Computed values

Within revPBE+D3, strontianite (SrCO3) in Pnma is found to have a cell volume of 263.8 Å³ and a number of formula units Z of 4.